Calculated properties

1. Co₃Ge (Cmcm, orthorhombic): r2SCAN C44 60.8 GPa, C55 142 GPa, C66 116 GPa